Calculated properties

formula	symmetry	case	observed	method	remark	result
V4Ge2C	Pbam	-	-	r2SCAN meta-GGA	-	modulus of rigidity (G) 107 GPa; Young's modulus E 270 GPa; Poisson ratio (ν) 0.26; theoretical density 6.69 g/cc; modulus of hydrostatic compression 183 GPa; universal anisotropy index A^U 0.44
rock-salt SnTe	-	119Sn Mössbauer parameters	-	r2SCAN+rVV10	-	isomeric shift of Sn referred to CaSnO3 or SnO2 3.49 mm/s; nuclear quadrupole splitting of Sn 0.00 mm/s
Mo-Ni compound MoNi	P4/mmm	-	-	DFT-LDA	-	E_f -0.02 eV per atom
RbH3Te	Pnnm	-	-	r2SCAN meta-GGA	-	convex hull distance ΔE_hull 24 meV atom⁻¹; energy of cohesion 2.39 eV per atom; theoretical density 3.32 g/cc; ΔEf with SOC -0.384 eV per atom
Al5P3Se3	Pmm2	at 300 K	-	r2SCAN meta-GGA	-	lattice thermal conductivity along the a axis within a single 100 nm grain 15 W/(m K); b-axis κph within one 100 nm crystallite 4.4 W/(m K); lattice contribution to the thermal conductivity along c within one grain of size 100 nm 5.9 W/(m K)
strontium calcium lead chloride SrCaPb2Cl8	P2/m	-	-	r2SCAN+rVV10	-	CBM effective mass 0.74 m₀
lanthanum gallium germanide La6GaGe2	Immm	-	-	r2SCAN meta-GGA	-	mean atoms-in-molecules (AIM) basin volume for La 30.0 Å3; mean atoms-in-molecules (AIM) basin volume for Ga 37.7 Å3; mean atoms-in-molecules (AIM) basin volume for Ge 29.9 Å3
melt-quenched amorphous Sb37Se33Ge30	-	-	-	r2SCAN+rVV10	a learned potential made the glass	cv (harmonic, 500 K) 0.264 J g⁻¹ K⁻¹; cv (harmonic, 600 K) 0.266 J g⁻¹ K⁻¹
Pt3Cu5	C2/m	-	-	r2SCAN meta-GGA	-	platinum 5d occupation number per atom 9.2; EF-referenced center of mass of the occupied Pt 5d partial DOS -3.11 eV; copper 3d occupation number per atom 9.7; EF-referenced center of mass of the occupied Cu 3d partial DOS -2.45 eV
δ-SrSiO3	-	-	SrSiO3 (C2/c): static permittivity 7 (approximate value)	r2SCAN meta-GGA	-	static εr 8.0
Pd-Cu-In compound PdCuIn4	P4/mmm	-	-	r2SCAN meta-GGA	-	D(EF) 0.34 per eV per atom
C-type GaP3O9	Cc	-	-	r2SCAN meta-GGA	-	nearest-neighbour bond length d(P–O) 1.48 Å; nearest-neighbour bond length d(Ga–O) 1.92 Å